DFT results

## CsBrF2 (space group P6_3/mmc, #194)
LDA results
static dielectric constant: 5.4

## BaSrMgTeO6 (space group F-43m, #216)
r²SCAN results
static dielectric constant: 17.1

## Cs2POF5 (space group I4mm, #107)
PBEsol results
static dielectric constant: 5.8

## Tl4GeS4 (space group Cc, #9)
r2SCAN and r2SCAN+rVV10 results
static dielectric constant: 28.3

## Ca2CuFeO3S (space group P4/nmm)
r2SCAN and PBEsol+U results
static dielectric constant: 47.6

## CsZr2Ti3NbO13 (space group P-1)
r2SCANh results
static dielectric constant: 14.6

## BaSrZnMoO6 (space group F-43m, #216)
LDA+U results
static dielectric constant: 46.0

## Ge3Si4C7 (space group R3m, #160)
r²SCAN results
static dielectric constant: 10.2

## hexagonal perovskite Ba5Nb4O15
r²SCAN results
static dielectric constant: 73.3
experimental value: static permittivity 40 (ceramic, microwave frequency)

## iodosyl sulfate (space group C2/c, #15)
r2SCAN and r2SCAN+rVV10 results
static dielectric constant: 26.7

## vanadium(II) fluoride (space group P4_2/mnm, #136)
r2SCAN+U and HSE06 results
static dielectric constant: 4.2

## Sr2CuO2Cl (space group R-3m, #166)
PBEsol results
static dielectric constant: 7.8

## CaSmCuO3Cl (space group P4/nmm)
r2SCAN and HSE06 results
static dielectric constant: 14.1

## CsBi2Br7 (space group P-1, #2)
r2SCAN and r2SCAN+rVV10 results
static dielectric constant: 11.4

## Cu2GaAlO4 (space group P-3m1)
r²SCAN results
static dielectric constant: 9.4

## CdMoTeO6 (space group P-421m)
r2SCAN and r2SCAN+rVV10 results
static dielectric constant: 23.1

## GaAl4Sb5 (space group I-4m2, #119)
PBEsol results
remark: doubtful
static dielectric constant: 14.3

## post-perovskite ferric oxide
r2SCAN+U and HSE06 results
static dielectric constant: 40.7
experimental value: Fe2O3 (α, R-3c): static permittivity 25 (298 K)

## Ca6TiO8 (space group Fm-3m, #225)
PBEsol results
static dielectric constant: 16.5

## Cd2UO5 (space group C2/c, #15)
r²SCAN results
static dielectric constant: 14.4

## CsCuCl3 (space group P6122)
r2SCAN+rVV10 and HSE06 results
static dielectric constant: 6.6

## Fe2AsP3 (space group Pm, #6)
r²SCAN results
static dielectric constant: 31.9

## RbO2Cl (space group Cmcm), +0.5% biaxial strain in the (001) plane
r2SCAN+D4 results
static dielectric constant: 5.4

## thallium gallium telluride (space group I4/mcm, #140)
r2SCAN and r2SCAN+rVV10 results
static dielectric constant: 31.5